Task: estimate the r2SCAN+D4 result for NiAs-type TiSe.
Answer: conventional cell volume 71.24 Å³ and number of atoms in the cell 4

Q: What does MACE-MPA-0 (machine-learned potential) give for rhombohedral CoCu2Al in R3m?
A: The conventional cell volume (hexagonal axes, 12 atoms) is 146.0 Å³.